According to MN15-L, BeHgSiSe4 (I-4) has a direction-averaged hole mass m<sub>h</sub> (harmonic mean) of 0.909 m_e. According to LDA, AgBa<sub>2</sub>ReO<sub>6</sub> (#225) has a direction-averaged hole mass m<sub>h</sub> (harmonic mean) of 0.686 m_e. At the PBEsol level, VNO (#14) shows a direction-averaged hole mass m<sub>h</sub> (harmonic mean) of 0.740 m_e, an arithmetic mean of the Voigt and Reuss shear moduli of 118.0 GPa, a Hill-averaged Young's modulus of 306.9 GPa, a ν<sub>H</sub> of 0.300 and a polycrystalline P-wave velocity of 9.000 km s⁻¹. At the r²SCAN level, Li2Lu2Pd2SnSi (R3m) (on the lattice of Li2Lu2Pd2SiGe) shows a direction-averaged hole mass m<sub>h</sub> (harmonic mean) of 0.228 m_e, an arithmetic mean of the Voigt and Reuss shear moduli of 60.48 GPa, a Hill-averaged Young's modulus of 156.7 GPa, an elastic tensor component C<sub>11</sub> of 225.1 GPa and an elastic tensor component C<sub>12</sub> of 87.82 GPa.